{"compound": "Cd2 Se5 Zn3", "space_group": "R3m", "method": "DFT-LDA", "unit cell volume (hexagonal axes) [Å³]": 719.8, "number of formula units Z": 3, "volume per atom [Å³]": 23.99}
{"compound": "CdI2-type GeI2", "space_group": "P-3m1", "method": "optB86b-vdW", "unit cell volume [Å³]": 106.6, "number of atoms in the cell": 3}
{"compound": "ordered Hf0.5Ti0.5O2", "space_group": "P2_1/c", "method": "GGA-PBE", "unit cell volume (12 atoms) [Å³]": 140.0}
{"compound": "Ge1 O5 Sc2", "space_group": "C2/c", "method": "r²SCAN", "unit cell volume (64 atoms) [Å³]": 797.4}
{"compound": "Sr2ZnZrO5", "space_group": "Ima2", "method": "r²SCAN", "unit cell volume [Å³]": 527.4, "number of formula units Z": 4}
{"compound": "AlCrVO7", "space_group": "P-1", "method": "r²SCAN", "unit cell volume [Å³]": 254.4, "number of atoms in the cell": 20}
{"compound": "ordered Zr0.75Ti0.25Se2", "space_group": "Immm", "method": "GGA-PBEsol", "unit cell volume (48 atoms) [Å³]": 1196}
{"compound": "Cs2CaZr2F12", "space_group": "R-3m", "method": "r²SCAN", "unit cell volume (hexagonal axes) [Å³]": 1004, "number of formula units Z": 3, "volume per atom [Å³]": 19.68}
{"compound": "tetragonal CsPb2Cl5", "space_group": "I4/mcm", "method": "r²SCAN", "unit cell volume [Å³]": 997.8, "number of atoms in the cell": 32}
{"compound": "orthorhombic NiGe", "space_group": "Pnma", "method": "PET-OMat-S (machine-learned potential)", "unit cell volume (Z = 4) [Å³]": 109.1}
{"compound": "Y3FeGe3", "space_group": "C2/m", "method": "r²SCAN", "unit cell volume (28 atoms) [Å³]": 591.1, "volume per atom [Å³]": 21.11}
{"compound": "K3AgCl4", "space_group": "Cmmm", "method": "MACE-MPA-0 (machine-learned potential)", "remark": "doubtful: it relaxed to a cell whose proportions differ from the given one's by over 8%", "unit cell volume (Z = 2) [Å³]": 500.6}
{"compound": "Al3 Ga3 N4 P2", "space_group": "Cm", "method": "PET-MAD-S 1.6 (machine-learned potential)", "unit cell volume [Å³]": 323.4, "number of formula units Z": 2}
{"compound": "F6 Na1 P1", "space_group": "P312", "method": "r²SCAN", "unit cell volume [Å³]": 98.80, "number of formula units Z": 1}
{"compound": "Mg6 Te8 Zr1", "space_group": "Fm-3m", "method": "PET-OMAD-S+D3(BJ) (machine-learned potential)", "unit cell volume (Z = 4) [Å³]": 1535, "volume per atom [Å³]": 25.59}
{"compound": "O4 Ta1 V1", "space_group": "I4_1md", "method": "r²SCAN+U", "unit cell volume [Å³]": 266.4, "number of formula units Z": 4}